Calculated properties

We ran HSE06 on InSe (indium monoselenide) in No. 139 (-3% biaxial strain in the (110) plane) (remark: doubtful) and found that its calculated energy band gap is 0.28 eV. In experiments on unstrained InSe (γ, R3m), the band gap is 1.25 eV (single crystal, 298 K, PL peak energy, exfoliated multilayer flake about 20 nm thick, photoluminescence).
When C₁₀H₇N₃O₅Zn in No. 9 is calculated with r2SCAN+rVV10, the calculated energy band gap is 3.69 eV.
When YCoBr in No. 164 is calculated with HSE06, the calculated energy band gap is 0.00 eV.
When dolomite-type SrSn(BO₃)₂ is calculated with GW (G₀W₀@r2SCAN), the calculated energy band gap is 6.93 eV.
When AlTaO₄ (aluminum tantalate) in No. 60 is calculated with HSE06, the calculated energy band gap is 5.02 eV.
We ran HSE06 on YIrP in No. 187 and found that its calculated energy band gap is 0.00 eV.
We ran HSE06 on Ca2PdF6 in P42/mnm and found that its calculated energy band gap is 4.28 eV.
When the (010) surface of CoPt5 in Cmmm (11.6 Å film) is calculated with r2SCAN+rVV10, the calculated energy band gap is 0.00 eV.
When MgCd5S2Te4 in P3m1 is calculated with SOGGA, the calculated energy band gap is 0.20 eV.
When ZnGa₂Se₄ (zinc gallium selenide) in No. 227 is calculated with HSE12, the calculated energy band gap is 1.69 eV. In experiments on ZnGa2Se4 (phase not stated), the band gap is 2.2 eV (298 K, approximate value).
When InGaAl₂N₃As in No. 6 is calculated with r2SCAN, the calculated energy band gap is 0.00 eV.
When Ag4SiTe5 in I4 is calculated with HSE06, the calculated energy band gap is 0.00 eV.
When CdBr3 in C2 is calculated with GW (G₀W₀@HSE06), the calculated energy band gap is 5.07 eV.
When C₄H₁₂F₄O₂Se₂Sn₂ in No. 2 is calculated with r2SCAN+D3(BJ), the calculated energy band gap is 4.03 eV.
When RuIr in No. 123 is calculated with LDA, the calculated energy band gap is 0.00 eV.
When MnH2F6 in C2/c is calculated with HSE06, the calculated energy band gap is 4.46 eV.
When C₂H₇N₃S₂ in No. 2 is calculated with HSE06+D3(BJ), the calculated energy band gap is 2.58 eV.
When CoNi15Al4 in P4/mmm is calculated with r2SCAN, the calculated energy band gap is 0.00 eV.
We ran vdW-DF3-opt2 on AlBiO₄(100) surface in No. 65 (13.0 Å film) and found that its calculated energy band gap is 0.00 eV.
We ran r2SCAN on Ba₄Sn₂O in No. 11 and found that its calculated energy band gap is 0.00 eV.
We ran HSE06 on Tl₂ScInBr₆ in No. 148 and found that its calculated energy band gap is 2.89 eV.
When La₃CuGeSe₇ in No. 173 is calculated with HSE06, the calculated energy band gap is 2.15 eV. As measured, it has a band gap of 2.0 eV (hexagonal, approximate value).
When zincblende iron mononitride is calculated with HSE03, the calculated energy band gap is 0.00 eV.
We ran r2SCAN on CaGa₂Te₄ in No. 82 and found that its calculated energy band gap is 1.91 eV.